Computed values

r²SCAN predicts that BaZn₃(BO₃)₂F₂ (P3̄) has a vib. entropy (50 K) of 24 J/(mol K), a vib. entropy (100 K) of 84 J/(mol K), a vib. entropy (200 K) of 199 J/(mol K), a vib. entropy (298 K) of 290 J/(mol K), a vib. entropy (600 K) of 487 J/(mol K) and a vib. entropy (1000 K) of 651 J/(mol K).